Simulation summary

At the DFT (r2SCAN) level, AuAlSi (F-43m) shows a unit-cell volume (12 atoms) of 212.3 Å³.
According to DFT (LDA), MnSi₂ (P4/mmm) has a unit-cell volume of 38.29 Å³ and a number of atoms in the cell of 3.
At the DFT (r2SCAN) level, Mg₅Zn₄O₉ (Cmc2₁) shows a unit-cell volume of 850.3 Å³, a number of atoms in the cell of 72 and a volume per atom of 11.81 Å³.
According to DFT (r2SCAN), SrMgBe2H8 (P-3) has a unit-cell volume of 121.3 Å³, a number of formula units Z of 1 and a volume per atom of 10.11 Å³.